[r2SCAN+rVV10] CaSnBi (space group Cmcm, #63): average QTAIM atomic volume of Ca = 14.8 Å^3, average QTAIM atomic volume of Sn = 32.5 Å^3, average QTAIM atomic volume of Bi = 38.8 Å^3
[r2SCAN+rVV10] KLiCeBr₆ (space group P3̄1c, #163): average QTAIM atomic volume of K = 21.9 Å^3, average QTAIM atomic volume of Li = 3.9 Å^3, average QTAIM atomic volume of Ce = 18.8 Å^3, average QTAIM atomic volume of Br = 42.1 Å^3
[r²SCAN] CuHg3S4 (space group Pmn21): average QTAIM atomic volume of Cu = 13.5 Å^3, average QTAIM atomic volume of Hg = 24.7 Å^3, average QTAIM atomic volume of S = 25.0 Å^3
[r²SCAN] BaCu₂F₈ (space group C2, #5): average QTAIM atomic volume of Ba = 24.8 Å^3, average QTAIM atomic volume of Cu = 8.5 Å^3, average QTAIM atomic volume of F = 15.0 Å^3
[r²SCAN] Ti₃Al (space group Pmmn, #59): average QTAIM atomic volume of Ti = 14.9 Å^3, average QTAIM atomic volume of Al = 22.2 Å^3
[r²SCAN] La₂Pd₂Sb (space group P4/mbm, #127): average QTAIM atomic volume of La = 22.1 Å^3, average QTAIM atomic volume of Pd = 23.6 Å^3, average QTAIM atomic volume of Sb = 32.2 Å^3
[r²SCAN] NiRh₄Ga₃ (space group Pmmm, #47): average QTAIM atomic volume of Ni = 10.6 Å^3, average QTAIM atomic volume of Rh = 15.9 Å^3, average QTAIM atomic volume of Ga = 10.6 Å^3
[r2SCAN+rVV10] TiGeSe6 (space group C2/m): average QTAIM atomic volume of Ti = 9.4 Å^3, average QTAIM atomic volume of Ge = 16.9 Å^3, average QTAIM atomic volume of Se = 26.9 Å^3
[r²SCAN] La2AuSn (space group Amm2): average QTAIM atomic volume of La = 25.3 Å^3, average QTAIM atomic volume of Au = 34.7 Å^3, average QTAIM atomic volume of Sn = 36.3 Å^3
[r²SCAN] Mg2GaNbN4 (space group Pmn21): average QTAIM atomic volume of Mg = 5.3 Å^3, average QTAIM atomic volume of Ga = 9.6 Å^3, average QTAIM atomic volume of Nb = 11.6 Å^3, average QTAIM atomic volume of N = 17.4 Å^3
[r2SCAN+rVV10] AuGeTe₂ (space group Pmm2, #25): average QTAIM atomic volume of Au = 23.2 Å^3, average QTAIM atomic volume of Ge = 18.9 Å^3, average QTAIM atomic volume of Te = 27.9 Å^3
[r²SCAN] BaCaIn₂Sn₂ (space group P3̄m1, #164): average QTAIM atomic volume of Ba = 30.8 Å^3, average QTAIM atomic volume of Ca = 16.3 Å^3, average QTAIM atomic volume of In = 33.4 Å^3, average QTAIM atomic volume of Sn = 40.3 Å^3
[r2SCAN+rVV10] C₄H₆N₂OS (space group P2₁2₁2₁, #19): average QTAIM atomic volume of C = 10.0 Å^3, average QTAIM atomic volume of H = 5.3 Å^3, average QTAIM atomic volume of O = 18.5 Å^3, average QTAIM atomic volume of N = 14.8 Å^3, average QTAIM atomic volume of S = 16.0 Å^3
[r2SCAN+rVV10] C₁₂H₈O₃ (space group P1̄, #2): average QTAIM atomic volume of C = 9.4 Å^3, average QTAIM atomic volume of H = 6.4 Å^3, average QTAIM atomic volume of O = 15.9 Å^3
[r2SCAN+rVV10] Rb3ClF2 (space group Immm): average QTAIM atomic volume of Rb = 27.1 Å^3, average QTAIM atomic volume of Cl = 38.7 Å^3, average QTAIM atomic volume of F = 18.9 Å^3
[r²SCAN] La₄MgAl₂ (space group R3̄m, #166): average QTAIM atomic volume of La = 30.0 Å^3, average QTAIM atomic volume of Mg = 17.8 Å^3, average QTAIM atomic volume of Al = 39.5 Å^3
[r²SCAN] LiAcAsH (space group P4/nmm): average QTAIM atomic volume of Li = 3.6 Å^3, average QTAIM atomic volume of Ac = 25.2 Å^3, average QTAIM atomic volume of As = 38.9 Å^3, average QTAIM atomic volume of H = 9.8 Å^3
[r²SCAN] SnAs₃ (space group Pmm2, #25): average QTAIM atomic volume of Sn = 22.3 Å^3, average QTAIM atomic volume of As = 23.6 Å^3
[r²SCAN] Ca₂PtCu₃Ga₄ (space group P4̄m2, #115): average QTAIM atomic volume of Ca = 13.7 Å^3, average QTAIM atomic volume of Pt = 24.8 Å^3, average QTAIM atomic volume of Cu = 17.4 Å^3, average QTAIM atomic volume of Ga = 18.0 Å^3
[r²SCAN] Ac(SeO₄)Cl (space group C2/m, #12): average QTAIM atomic volume of Ac = 22.2 Å^3, average QTAIM atomic volume of Se = 8.3 Å^3, average QTAIM atomic volume of Cl = 33.2 Å^3, average QTAIM atomic volume of O = 17.2 Å^3
[r²SCAN] langbeinite-type Tl₂Mg₂Mo₃O₁₂: average QTAIM atomic volume of Tl = 32.4 Å^3, average QTAIM atomic volume of Mg = 4.6 Å^3, average QTAIM atomic volume of Mo = 11.0 Å^3, average QTAIM atomic volume of O = 17.0 Å^3
[r²SCAN] Hf₃Au₂Zn₄ (space group C2/m, #12): average QTAIM atomic volume of Hf = 14.9 Å^3, average QTAIM atomic volume of Au = 23.7 Å^3, average QTAIM atomic volume of Zn = 15.4 Å^3
[r2SCAN+rVV10] Na₂Ca₃CeSe₆ (space group C2/m, #12): average QTAIM atomic volume of Na = 9.3 Å^3, average QTAIM atomic volume of Ca = 13.8 Å^3, average QTAIM atomic volume of Ce = 19.6 Å^3, average QTAIM atomic volume of Se = 38.0 Å^3
[r2SCAN+U] stibivanite (VSb2O5) (space group C2/c): average QTAIM atomic volume of V = 7.9 Å^3, average QTAIM atomic volume of Sb = 20.5 Å^3, average QTAIM atomic volume of O = 14.4 Å^3